As1 Co1 Zn1 [P4/nmm]
functional: r2SCAN meta-GGA
shear modulus G: 65.2 GPa
Young's modulus of elasticity: 166 GPa
Poisson's ratio: 0.27
mass density: 7.81 g/cm^3
B: 120 GPa
Ranganathan–Ostoja-Starzewski anisotropy index: 0.11